Calculated properties

| crystal | symmetry | theory | result |
|---|---|---|---|
| BiCl5 | P63/mmc | r2SCAN+D3(BJ) | formation energy from the elements -0.6 eV per atom |
| Mn3AlAs3 | C2221 | r2SCAN+rVV10 | crystallographic density Dx 4.69 g cm⁻³; formation energy with respect to competing phases 87 meV per atom; cohesive energy 3.71 eV per atom |
| rhombohedral Na3VO4·3H2O | R3, No. 146 | r2SCAN shifted to the HSE06 gap | refractive index for 589 nm light polarised normal to the c axis 1.69; refractive index along the c axis at 589 nm 1.74 |
| TiAl3-type NbGa3(101)/monoclinic MoTe2(001) | - | r2SCAN+rVV10 | W_sep 1.02 J/m2; minimum atom–atom distance between film and substrate 2.67 Å; contact potential -0.20 eV |
| Bi2Ga4O9 | Pbam | r²SCAN | formation energy from the elements -1.8 eV per atom |
| pyrochlore Bi2Ru2O7(110)/fcc Cu(110), fit 3 | - | r2SCAN+rVV10 | W_sep 2.19 J/m2; minimum atom–atom distance between film and substrate 1.89 Å |
| monoclinic Bi4TeS5 | C2/m, No. 12 | r2SCAN + SOC | valence-band spin splitting Δv 0.00 meV; valence-band spin-splitting coefficient α 0.00 eV Å; magnitude of the conduction-band spin splitting 0.00 meV; CB spin-splitting coefficient α 0.00 eV Å |
| hexagonal Sc2Se | P6_3/mmc, No. 194 | r²SCAN | Drude plasma frequency 2.25 eV; r.m.s. Fermi speed 2.43 ×10⁵ m/s; ρ0λ product 25.8 ×10⁻¹⁶ Ω m²; minimum unscreened plasma frequency 2.12 eV; largest principal value of ωp 2.31 eV; ρλ along the most favorable axis 22.8 ×10⁻¹⁶ Ω m² |